At the r²SCAN+U+rVV10 level, Cs2LiNiCl6 (P-3m1, #164) shows a Ni magnetic moment of 1.34 μB and a Cl magnetic moment of -0.05 μB.

According to DFT-r2SCAN, Ti10AuSn6 (P-31m) has a Sn magnetic moment of -0.03 μB.

According to DFT-r2SCAN, ScZrFeNi (P4mm, #99) has a Sc magnetic moment of -0.22 μB, a Zr magnetic moment of -0.25 μB, a Fe magnetic moment of 1.53 μB and a Ni magnetic moment of 0.14 μB.

According to DFT-r2SCAN, ZrCuAl (Imma, #74) has a Zr magnetic moment of 0.60 μB and a Cu magnetic moment of 0.06 μB.

According to DFT-r2SCAN, Mn2Fe (Cmcm, #63) has a Fe magnetic moment of 2.92 μB.

At the r²SCAN+U+rVV10 level, RbGeVBr6 (P312, #149) shows a V magnetic moment of 1.89 μB.

At the r²SCAN+rVV10 level, Na4Pu3HfTe8 (R-3m) shows a Pu magnetic moment of 5.14 μB and a Hf magnetic moment of 0.11 μB.

At the r²SCAN+U level, MnV2TeO7 (P-1) shows a Mn magnetic moment of 4.11 μB.

According to r²SCAN+U, KNp(SO4)2 (P-1, #2) has a Np magnetic moment of 3.56 μB.

According to DFT-r2SCAN, TiNi2Si2 (I4/mmm) has a Ti magnetic moment of 0.11 μB and a Ni magnetic moment of 0.12 μB.

According to DFT-r2SCAN, Rb2Pd3US6 (Fmmm, #69) has a U magnetic moment of 1.81 μB.

According to DFT-r2SCAN, Li4PaO5 (I4/m) has a Pa magnetic moment of 0.08 μB.

According to DFT-r2SCAN, FeCo3Ir (C2/m, #12) has a Fe magnetic moment of 3.02 μB and an Ir magnetic moment of 0.82 μB.

According to r²SCAN+rVV10, BiI3-type AmI3 has an Am magnetic moment of 6.12 μB and an I magnetic moment of -0.11 μB.

At the DFT-r2SCAN level, LaCeSi (I4/mmm) shows a La magnetic moment of 0.17 μB, a Ce magnetic moment of 0.74 μB and a Si magnetic moment of -0.05 μB.

At the DFT-r2SCAN level, LiCm2IrO6 (P2_1/c, #14) shows a magnetic moment per Cm site of 6.31 μB and an Ir magnetic moment of -0.74 μB.

According to r²SCAN+rVV10, Ag2MnV2Te6 (C2/m, #12) has a Mn magnetic moment of 3.86 μB and a V magnetic moment of 2.09 μB.

At the DFT-r2SCAN level, Nb3Fe8Al (R3m) shows an Al magnetic moment of -0.10 μB.

At the DFT-r2SCAN level, Mn2CoSi (Pmmm, #47) shows a Co magnetic moment of 1.40 μB and a Si magnetic moment of 0.04 μB.

According to DFT-r2SCAN, V2MoMn3B4 (Amm2, #38) has a V magnetic moment of -0.46 μB.

According to r²SCAN+rVV10, Co2Te (Cmcm) has a Te magnetic moment of -0.05 μB.

At the r²SCAN+U level, CuCr4O12 (C2, #5) shows a Cu magnetic moment of -0.43 μB.

According to r²SCAN+rVV10, CeYb3S6 (P2_1/m, #11) has a Ce magnetic moment of -0.40 μB.

At the r²SCAN+U level, Ba2CoPdO6 (C2/m, #12) shows a Pd magnetic moment of 0.19 μB.

According to DFT-r2SCAN, KSrF4 (I41/amd) has a F magnetic moment of 0.26 μB.

According to DFT-r2SCAN, ScMn3Rh4 (Im-3m, #229) has a Sc magnetic moment of -0.18 μB, a Mn magnetic moment of 3.82 μB and a Rh magnetic moment of 0.47 μB.

According to r²SCAN+U, Mg30FeVO32 (P4/mmm, #123) has a Fe magnetic moment of 3.45 μB and a V magnetic moment of 2.23 μB.

According to DFT-r2SCAN, LaCeSe2F2 (P4mm) has a Ce magnetic moment of 0.97 μB.

At the DFT-r2SCAN level, FeNbN (P4/nmm, #129) shows a Fe magnetic moment of 2.46 μB and a Nb magnetic moment of -0.15 μB.

At the r²SCAN+rVV10 level, KBr2Cl4 (I-42d, #122) shows a Br magnetic moment of 0.14 μB and a Cl magnetic moment of 0.10 μB.

At the r²SCAN+U level, LiMn2Cr3O8 (R3m, #160) shows a Cr magnetic moment of 2.42 μB.